Formula, Space group, Method, Remark, Energy of formation [eV/atom], lab value
monoclinic AuSb₂P, Cm, r2SCAN, -, 0.0, -
monoclinic MgZnIn₄Ge₂N₈, Pm, r2SCANh, -, -0.3, -
La2SnSb4, P-4m2, r2SCAN+rVV10, -, -0.8, -
orthorhombic LaCo₃Si₂, Imma, r2SCAN, -, -0.5, -
triclinic Ag₂VO₂(AsO₄), P1̄, r2SCAN, -, -1.4, -
cubic GeTe, Fm-3m, HSEsol, -, 0.0, GeTe (R3m): formation enthalpy -0.169 eV/atom (298 K)
Sn2Ge5C, Cmm2, PBEsol+D3, -, 0.4, -
NiAgB2F8, P-3m1, r2SCAN, -, -2.4, -
orthorhombic Re₃B, Cmcm, r2SCAN+D4, -, -0.2, -
monoclinic Zr₄Se₅S₃, Pm, r2SCAN+D3(BJ), -, -1.7, -
triclinic MgAs₄O₈, P1̄, SevenNet-0 (machine-learned potential), doubtful: it includes the strain energy of another functional's geometry, -1.3, -
orthorhombic CaYAgSe₂S, Cmcm, r2SCAN, -, -1.7, -